Calculated properties

crystal, symmetry, system, functional, remark, result, observed
Ca4Ir, I41/amd, "(110) surface, ending in 2 Ca over Ir", DFT (r2SCAN), -, specific surface energy 0.74 J/m^2, -
ordered Cd0.5Zn0.5SiAs2, I-4, -, PET-MAD-S 1.6 (machine-learned potential), -, lowest zone-center optical phonon frequency (negative if imaginary) 64.59 cm⁻¹, -
PNF2, Cmc2_1, C_N, r²SCAN+rVV10 with HSE06 band edges, -, charge-state transition level (+/0) referenced to the VBM 0.66 eV; charge-state transition level (+/0) under the CBM 7.00 eV; charge-state transition level (0/-) referenced to the VBM 3.58 eV; charge-state transition level (0/-) under the CBM 4.09 eV, -
orthorhombic zinc silicon nitride, -, N_Zn, r²SCAN with HSE06 band edges, -, charge-state transition level (2+/+) referenced to the VBM 0.85 eV; charge-state transition level (2+/+) under the CBM 4.00 eV; charge-state transition level (+/0) referenced to the VBM 1.95 eV; charge-state transition level (+/0) under the CBM 2.90 eV; charge-state transition level (0/-) referenced to the VBM 2.23 eV; charge-state transition level (0/-) under the CBM 2.62 eV, -
AgBaP, P6_3/mmc, -, r²SCAN + SOC, "The undoped crystal's own electrons and holes change the coefficient by 10 μV/K or more up to 10¹⁸ per cm³ at 600 K and up to 10¹⁹ at 900 K, and the second set's often at heavier doping and lower temperature too. Those values hang on the gap, and on giving electrons and holes the same relaxation time. r2SCAN usually makes a gap too narrow. HSE06 gives these bands a gap of 0.74 eV", "conductivity-to-relaxation-time ratio (undoped, a direction, 300 K) 0.0013 ×10¹⁸ per Ω m s; conductivity-to-relaxation-time ratio (undoped, a direction, 600 K) 0.20 ×10¹⁸ per Ω m s; conductivity-to-relaxation-time ratio (undoped, a direction, 900 K) 1.4 ×10¹⁸ per Ω m s; intrinsic σ/τ along c at 300 K 0.00035 ×10¹⁸ per Ω m s; intrinsic σ/τ along c at 600 K 0.045 ×10¹⁸ per Ω m s; intrinsic σ/τ along c at 900 K 0.28 ×10¹⁸ per Ω m s", -
VWO5, C2/c, -, DFT-PBEsol, -, V/N 14.5 Å3/atom, -
hexagonal Cr5Si3, -, "double counting: fixed, bands: pbesol, kelvin: 600", "PBEsol+DMFT at 600 K with a fixed double counting, paramagnetic", -, "DMFT gap in the paramagnetic phase 0.0 eV; DMFT mass renormalization 2.76; DMFT Sommerfeld coefficient C_el/T per formula unit 79.2 mJ/(mol K²); max. long-lived local moment m_z (DMFT, PM phase) 1.54 Bohr magnetons; largest instantaneous local magnetic moment along one axis from DMFT 2.53 Bohr magnetons", "Cr5Si3 (I4/mcm): band gap 0 eV (metallic, no gap)"
silver pyrosulfate, P-1, -, DFT (r2SCAN), -, 24 component of the elastic stiffness tensor in Voigt notation -0.5 GPa; 25 component of the elastic stiffness tensor in Voigt notation 0.5 GPa; 26 component of the elastic stiffness tensor in Voigt notation -3.1 GPa; 34 component of the elastic stiffness tensor in Voigt notation 0.7 GPa; 35 component of the elastic stiffness tensor in Voigt notation 3.5 GPa; 36 component of the elastic stiffness tensor in Voigt notation -4.6 GPa, -
Ac2CeNa3S6, C2/m, -, r²SCAN+rVV10, -, site-projected magnetic moment of Ce 0.99 Bohr magnetons, -
HgRbF5, C2/m, -, DFT (r2SCAN), -, mean Rb Bader volume 25.9 Å³; mean Hg Bader volume 14.2 Å³; mean F Bader volume 16.3 Å³, -
YNb3P6O24, R3, -, DFT (r2SCAN), -, E_form -2.72 eV per atom, -
CuIrHf4, Cmmm, -, DFT (r2SCAN), -, density of states at the Fermi level 0.44 per eV per atom, -
TiFe6Al, P4/mmm, -, DFT (r2SCAN), -, volume scaling exponent of the magnetic moment 0.75; bulk modulus 162 GPa, -
InGa2N3, Cmc21, electrons, HSE06 + SOC, -, (S²σ/τ)_max at T = 300 K 1.6 ×10¹⁰ W/(m K² s); (S²σ/τ)_max at T = 600 K 4.5 ×10¹⁰ W/(m K² s); (S²σ/τ)_max at T = 900 K 8.1 ×10¹⁰ W/(m K² s), -
Sn5GaAu4, Immm, -, DFT (r2SCAN), -, "plasma frequency ω_p 5.36 eV; √⟨v_F²⟩ 8.35 ×10⁵ m/s; interconnect figure of merit ρλ 15.2 ×10⁻¹⁶ Ω m²; ω_p,min 4.51 eV; maximum plasma energy ħω_p 6.30 eV; best-axis ρλ 11.7 ×10⁻¹⁶ Ω m²", -
V2CeNa3Se6, C2/m, -, DFT (r2SCAN), -, "plasma frequency ω_p 0.38 eV; √⟨v_F²⟩ 0.57 ×10⁵ m/s; interconnect figure of merit ρλ 216 ×10⁻¹⁶ Ω m²; ω_p,min 0.27 eV; maximum plasma energy ħω_p 0.47 eV; best-axis ρλ 141 ×10⁻¹⁶ Ω m²", -
Sc3S4, I4/mmm, temperature: 300, Boltzmann equation in r²SCAN+rVV10, "without scattering by electrons; metallic, and in good metals electrons carry most of the heat; the lattice part leaves out scattering by electrons, so may be too high", "BTE-calculated mean phonon thermal conductivity κ_ph at 300 K using the r²SCAN functional 16.43 W/m-K; κ_lat along the lowest-conductivity axis (T = 300 K, BTE, r²SCAN) 14.26 W/m-K; max-to-min anisotropy ratio of the phonon thermal conductivity at 300 K from r²SCAN BTE calculations 1.23", -
GaReSi, P4/nmm, positive charge carriers (holes), r²SCAN + SOC, "The undoped crystal's own electrons and holes change the coefficient by 10 μV/K or more up to 10¹⁸ per cm³ at 300 K, up to 10¹⁹ at 600 K and up to 10²⁰ at 900 K, and the second set's often at heavier doping and lower temperature too. Those values hang on the gap, and on giving electrons and holes the same relaxation time. HSE06 gives these bands a gap of 0.63 eV", Seebeck coefficient at 300 K and a carrier concentration of 1e+18 cm⁻³ 429 μV/K; Seebeck coefficient at 300 K and a carrier concentration of 1e+19 cm⁻³ 249 μV/K; Seebeck coefficient at 300 K and a carrier concentration of 1e+20 cm⁻³ 85 μV/K; Seebeck coefficient at 300 K and a carrier concentration of 1e+21 cm⁻³ 20 μV/K, -
B-tantalum pentoxide, C2/c, "Ar_i, under the most favorable growth conditions for the defect", r²SCAN with HSE06 band edges, further charges may be stable, defect formation energy at mid-gap 5.04 eV, -
Nd2Li2Ge3, Cmcm, -, DFT (r2SCAN), -, E_form -0.79 eV per atom, -
CuRh2Mg3YGd2, Amm2, -, DFT (r2SCAN), -, zz component of the Rh electric-field-gradient tensor in its principal axis system 6.82 ×10²¹ V/m²; Rh quadrupolar asymmetry parameter η_Q 0.27; zz component of the Cu electric-field-gradient tensor in its principal axis system 1.49 ×10²¹ V/m²; Cu quadrupolar asymmetry parameter η_Q 0.39; Cu quadrupolar coupling constant C_Q (absolute value) 7.92 MHz; Cu NQR frequency ν_NQR (highest line) 4.06 MHz, -
SnTiSi2Se6, R3, -, r²SCAN+rVV10, -, E_form -0.68 eV per atom, -
α-FeSi2 on Cd2SeTe(001), -, -, DFT (r2SCAN), -, areal energy density of the interface 1.85 J/m^2, -
Fe2Co, I4/mmm, at 4 GPa, MEAM (force field), -, lowest zone-center optical phonon frequency (negative if imaginary) 264.6 cm⁻¹, -